Q: What does HSE06+SOC give for BiCa4AsO (I4mm, No. 107)?
A: The undoped Seebeck coefficient with scattering by density of states (600 K) is -168 μV/K and the undoped Seebeck coefficient with scattering by density of states (900 K) is -141 μV/K.

Q: What does HSE06 give for CuNiSb2 (P-3m1, No. 164) (+2% biaxial (11-20) strain at constant perpendicular cell length)?
A: The lowest optical phonon at the zone centre (negative if imaginary) is 96.19 cm⁻¹.